Calculated properties

Co₄RhPt₃ in #166 was studied in r2SCAN+DMFT at 600 K with a fixed double counting, where its magnetic-ion share of the DMFT DOS at the gap edge where that share is smaller (0 if gapless or if a wide band sets the gap) equals 0.00 %. Measurements on MnSiO3 (P-1) find a density of 3.72 g/cm³ (298 K). MnSiO₃ in #15 was studied in r2SCAN+U, where its energy above the convex hull equals 5 meV per atom and its density ρ equals 3.75 g cm⁻³. Within r2SCAN shifted to the HSE06 gap, Nd4N2S3 in C2/m is found to have a refractive index n for 589 nm light polarised at 54° to the c axis of 2.61, a n (λ = 589 nm, E at 15° to a) of 2.63 and a n_b(589 nm) of 2.64. Electrons in the conduction band of Ca₂P₂O₇·2H₂O in #2 was studied in r2SCAN + spin-orbit coupling, where its peak τ-scaled power factor σS²/τ at 300 K equals 3.0 ×10¹⁰ W/(m K² s), its peak τ-scaled power factor σS²/τ at 600 K equals 8.5 ×10¹⁰ W/(m K² s) and its peak τ-scaled power factor σS²/τ at 900 K equals 15 ×10¹⁰ W/(m K² s). Ti on the Ta site (TiTa) in BaTaF₇ in #205 was studied in r2SCAN with HSE06 band edges (remark: further charges may be stable), where its unpaired-spin count for q = 0 equals 1, its unpaired-spin count for q = -1 equals 0.00 and its unpaired-spin count for q = -2 equals 1. Within DFT (r2SCAN), CaSnF₆ in #148 (T = 300 K) is found to have a cubic anharmonic force as a percentage of the harmonic force at classical thermal displacements of 19, a 4ph percentage of the scattering rate of heat-carrying modes of 39 and a coherence contribution to lattice thermal conductivity in percent of 31. Within r2SCAN+rVV10, CsTi₃SnBi₃ in #166 is found to have a V/N of 27.9 Å³ per atom. Within DFT (r2SCAN), the (150) surface of VNiB in Cmcm (no spin) is found to have a work function φ of 4.78 eV. SrGeV₂O₈ in #15 was studied in DFT (r2SCAN), where its average self-force constant of Sr equals 90 N/m, its average self-force constant of Ge equals 394 N/m, its average self-force constant of V equals 811 N/m and its average self-force constant of O equals 265 N/m. TiV2 in I4/mmm was studied in DFT (PBEsol), where its modulus of rigidity equals 39 GPa and its Young's modulus (Y) equals 107 GPa. Rb₃CuCd₂F₉ in #12 was studied in DFT (r2SCAN), where its electron band mass equals 7.70 m_e. Ba2Pt6ZnB in R-3m was studied in DFT (r2SCAN), where its resistivity–mean free path product along the worst axis equals 52.2 ×10⁻¹⁶ Ω m². Within r2SCAN+rVV10 with HSE06 band edges, tetragonal BaTe₂(101) on orthorhombic MoO₃(100) is found to have a valence band step from MoO₃ to BaTe₂ of 2.82 eV and a conduction band step from MoO₃ to BaTe₂ of 0.70 eV. Within DFT (r2SCAN), a (101̄2)-oriented surface of Gd₅Si₃O₁₂N in #176 is found to have a surface energy of 1.27 J m⁻². Within r2SCAN+rVV10, C₆H₆CeNO₈S in #2 is found to have an elastic constant C11 of 83.6 GPa, an elastic constant C12 of 18.1 GPa, an elastic constant C13 of 19.9 GPa, an elastic constant C22 of 85.3 GPa, an elastic constant C23 of 22.0 GPa and an elastic constant C33 of 110 GPa. Within DFT (r2SCAN), V2CrCo3 in Cmmm is found to have a main component V_zz of the EFG tensor at V of -0.76 ×10²¹ V/m², an EFG asymmetry parameter η at the V site of 0.30, a magnitude of the V quadrupole coupling constant of 0.958 MHz, a highest-frequency V NQR line of 0.203 MHz, a main component V_zz of the EFG tensor at Cr of -0.90 ×10²¹ V/m² and an EFG asymmetry parameter η at the Cr site of 0.33. Within linear response in r2SCAN, Hf₃Si₂ in #127 is found to have an electron-phonon interaction constant λ of 0.40. Within DFT (r2SCAN), Sc₂PtGa₃ in #25 is found to have an orbital-resolved DOS at E_F for Sc 3d (eV⁻¹ per Sc atom) of 0.78, an orbital-resolved DOS at E_F for Pt 5d (eV⁻¹ per Pt atom) of 0.22, an orbital-resolved DOS at E_F for Ga 4s (eV⁻¹ per Ga atom) of 0.030 and an orbital-resolved DOS at E_F for Ga 4p (eV⁻¹ per Ga atom) of 0.26. Within DFT (r2SCAN), Ti10Ge3As3 in P-62m is found to have a formation enthalpy of -0.86 eV/atom. a-SiMgON (23.6 at.% Si, 18.6 at.% Mg, 41.6 at.% O and 16.2 at.% N) was studied in a learned potential, where its density ρ equals 2.742 g cm⁻³, its atomic density equals 82.256 atoms/nm³ and its cation coordination number (average) equals 4.325. Within DFT (r2SCAN), Cu₂Ag₇ in #139 is found to have a minimum Cu–Cu interatomic distance of 2.45 angstrom, a distance between the nearest copper and silver atoms of 2.69 angstrom and a minimum Ag–Ag interatomic distance of 2.90 angstrom. Within r2SCAN with HSE06 band edges, P on N's site in γ-Ge3N4 in Fd-3m (in equilibrium with the phases into which the crystal would decompose) (remark: further charges may be stable) is found to have a formation energy E_f of the defect with charge +2 for a Fermi level at the top of the valence band of 2.98 eV, a formation energy E_f of the defect with charge +1 for a Fermi level at the top of the valence band of 3.81 eV, a formation energy E_f of the defect with charge 0 for a Fermi level at the top of the valence band of 5.00 eV and a formation energy E_f of the defect with charge -1 for a Fermi level at the top of the valence band of 8.50 eV. GaTeI in #31 was studied in r2SCAN+rVV10, where its electron affinity (EA) of a single layer equals 4.02 eV, its layer thickness between outermost atomic planes equals 6.15 angstrom, its stacking period per layer in the parent crystal equals 8.44 angstrom and its closest atomic contact between neighboring layers equals 4.09 angstrom. KNbSe₂ in #194 was studied in r2SCAN+rVV10, where its total magnetic moment per atom equals 0.00 μ_B/atom. Y2CuGe4O12 in P-1 was studied in DFT (r2SCAN), where its m_e* at 11° from [11̄0] equals 4.1 m_e, its effective electron mass at 6° to the ab-plane normal equals 11 m_e and its m_e* at 12° from [110] equals 33 m_e. Within DFT (r2SCAN), Ba₂Pt₃O₈ in #12 is found to have a V/N of 15.3 Å³ per atom. Ni₃Sn₄ in #12 was studied in DFT (r2SCAN), where its dν/dP of the highest-wavenumber mode equals 4.2 cm-1/GPa, its γ_i of the highest-frequency mode equals 1.95, its minimum phonon Gruneisen parameter with a low-frequency cutoff of 50 cm-1 equals 1.4 and its volumetric elastic modulus equals 111 GPa. LuGaHfO5 in Pnma was studied in DFT (r2SCAN), where its total magnetic moment per atom equals 0.00 μ_B/atom. RaCrAsO in #129 was studied in r2SCAN+rVV10, where its local magnetic moment on Cr equals 3.26 Bohr magnetons, its local magnetic moment on As equals -0.26 Bohr magnetons and its local magnetic moment on O equals 0.26 Bohr magnetons. Within DFT (r2SCAN), YCuSe₂ in #12 (T = 300 K) is found to have a median heat-carrier speed in the least thermally conductive direction of 1.5 km s⁻¹ and a median relaxation time of heat-carrying phonons along the lowest-κ direction of 26 ps. Within r2SCAN+U, BiNiIn2O6 in R3 is found to have a plasma frequency of 1.14 eV, an rms electron group velocity at E_F of 2.00 ×10⁵ m/s, a figure of merit ρ_0λ of 110 ×10⁻¹⁶ Ω m², a minimum plasma frequency of 1.07 eV, a maximum Drude plasma frequency of 1.27 eV and a best-axis ρλ of 79.9 ×10⁻¹⁶ Ω m². Fm-3m ThN(100) on I-42d AgAlTe2(110) was studied in r2SCAN+rVV10 with HSE06 band edges (remark: this method failed a lab check: a barrier's change between two metals on one substrate), where its Schottky barrier Φ_n equals 0.56 eV and its Schottky barrier Φ_p equals 1.40 eV.